Simulation summary

- tetragonal Y2Pt3GaSn4 (No. 115): DFT (r2SCAN) partial DOS of Y 4d states at E_F per eV and Y atom 0.35, partial DOS of Pt 5d states at E_F per eV and Pt atom 0.13, partial DOS of Ga 4s states at E_F per eV and Ga atom 0.037, partial DOS of Ga 4p states at E_F per eV and Ga atom 0.13, partial DOS of Sn 5s states at E_F per eV and Sn atom 0.031, partial DOS of Sn 5p states at E_F per eV and Sn atom 0.18
- La3RhPt (P21/m): DFT (r2SCAN) partial DOS of La 5d states at E_F per eV and La atom 0.86, partial DOS of La 4f states at E_F per eV and La atom 0.086, partial DOS of Rh 4d states at E_F per eV and Rh atom 0.15, partial DOS of Pt 5d states at E_F per eV and Pt atom 0.11